DFT results

r²SCAN+SOC run on MgHgZnTe3 [Cm, #8], Bi-on-Hg substitution (Bi(Hg)), 1 out of 6 (remark: doubtful: it includes the strain energy of another functional's geometry) finished: substitution energy = 1.6 eV
BEEF-vdW run on Au7AgSn2Sb2 [C2/m, #12] finished: density of states within about 0.4 eV of the Fermi level = 0.374 states/eV per atom
DFT-r2SCAN run on Ta2O5 [Cm] finished: elastic constant (C44) = 68.7 GPa, elastic constant (C55) = 84.9 GPa, elastic constant (C66) = 62.7 GPa, elastic constant (C15) = -29.0 GPa, elastic constant (C25) = 19.8 GPa, elastic constant (C35) = -37.5 GPa
DFT-HSE06 run on Na2SnSe3 [Cmc21, #36] finished: calculated band gap = 2.3 eV
DFT-r2SCAN run on MnV4S8 [C2/m, #12] finished: net moment = 0.0 μB/atom
DFT-r2SCAN run on Ca4ZnO5 [I4] finished: density = 3.90 g/cm³, energy above competing phases = 61 meV/atom, cohesive energy = 5.24 eV/atom
DFT-r2SCAN run on CuScOSe [P4/nmm, #129] finished: bulk modulus = 101 GPa
DFT-HSE06 run on Mn2FeWO6 [P1] finished: calculated least direct gap = 2.25 eV, calculated band gap with spin-orbit coupling = 2.11 eV
DFT-PBEsol run on Cd2Zn4S3Te3 [P3m1, #156] finished: lowest optical phonon at the zone centre (negative if imaginary) = 20.17 cm⁻¹, mean lattice thermal conductivity at 300 K = 2.863 W/(m K), lattice thermal conductivity across the c axis at 300 K = 3.446 W/(m K), mean lattice thermal conductivity at 300 K with a single isotope of each element = 2.916 W/(m K)
r²SCAN + spin-orbit coupling run on BaLaAgO3 [P21/m, #11], n-type carriers finished: Seebeck coefficient at 300 K (doping 1e+18 per cm³) = -512 μV/K, Seebeck coefficient at 300 K (doping 1e+19 per cm³) = -317 μV/K, Seebeck coefficient at 300 K (doping 1e+20 per cm³) = -150 μV/K, Seebeck coefficient at 300 K (doping 1e+21 per cm³) = -68 μV/K
DFT (LDA) run on Pb4SSeTe2 [Pm] finished: lowest optical phonon at the zone centre (negative if imaginary) = 21.69 cm⁻¹
DFT-r2SCAN run on AgPdRhO4(110) [Imma, #74], top layer a half layer of Ag, then 2 O, from the bulk band edges finished: surface ionization energy = 5.2 eV
DFT-r2SCAN run on zircon-type EuCrO4 finished: rms displacement along one axis at 0 K (Eu) = 0.034 Å, rms displacement along one axis at 0 K (Cr) = 0.038 Å, rms displacement along one axis at 0 K (O) = 0.064 Å
DFT-r2SCAN run on Mn3Au11(101) [C2/m, #12] finished: surface energy = 1.2 J/m2
DFT-r2SCAN run on MoPd5Cu4 [P4/mmm] (remark: metallic, and in good metals electrons carry most of the heat) finished: bulk over shear modulus = 2.92, longitudinal sound speed = 5.03 km/s, transverse sound speed = 2.44 km/s, mean sound speed = 2.74 km/s, Debye temperature = 342 K, minimum lattice thermal conductivity = 0.97 W/(m K)
DFT-HSE06 run on La3MgAlS7 [P63, #173] finished: calculated band gap = 3.3 eV
r²SCAN+rVV10 run on Cs3AmO2Cl4 [C2/c] finished: electrons per atom (filled shells, O 2p) = 4.4, band centre from the valence band top (filled shells, O 2p) = -3.74 eV, electrons per atom (filled shells, Cl 3p) = 5.6, band centre from the valence band top (filled shells, Cl 3p) = -2.29 eV
r²SCAN+rVV10 run on Ba3PdSb2 [Pnma], (101) surface finished: surface energy = 0.5 J/m2
r²SCAN+rVV10 run on Na2BiCl6 [C2/m, #12] finished: mean Bader charge (Na) = 0.88 e, mean Bader charge (Bi) = 1.85 e, mean Bader charge (Cl) = -0.60 e
DFT-r2SCAN run on Ca3AgSn [Cmcm, #63] finished: interband ε2 (0.5 eV) = 51, interband ε2 (0.75 eV) = 29, interband ε2 (1 eV) = 30, interband ε2 (1.25 eV) = 26, interband ε2 (1.5 eV) = 25, interband ε2 (2 eV) = 11
PET-OMat-S (machine-learned potential) run on Ag3SbO4 [P-43n], +2% uniaxial strain along [110], other dimensions held (remark: without LO-TO splitting) finished: top optical phonon = 645 cm-1
DFT-r2SCAN run on CsNb3O8 [P21/m, #11], temperature: 300 finished: lattice thermal conductivity in its best direction at 300 K by the Boltzmann equation in r2SCAN = 1.86 W/(m K), mean lattice thermal conductivity with one isotope of each element at 300 K by the Boltzmann equation in r2SCAN = 1.28 W/(m K), share of the heat-carrying phonons' scattering that is by four-phonon collisions at 300 K by the Boltzmann equation in r2SCAN = 13.6 %, free path beyond which half of the heat is carried at 300 K by the Boltzmann equation in r2SCAN = 8.1 nm, lattice thermal conductivity along a at 300 K by the Boltzmann equation in r2SCAN = 0.56 W/(m K), lattice thermal conductivity along b at 300 K by the Boltzmann equation in r2SCAN = 1.41 W/(m K)
r²SCAN+rVV10 run on Sr2CoBON [P4/nmm, #129] finished: density = 5.27 g/cm³, cohesive energy = 5.27 eV/atom, states at Fermi level = 0.203 per eV per atom
HSE06 + spin-orbit coupling run on TaO2 [I41/a, #88] finished: undoped Seebeck coefficient with scattering by density of states (900 K) = -593 μV/K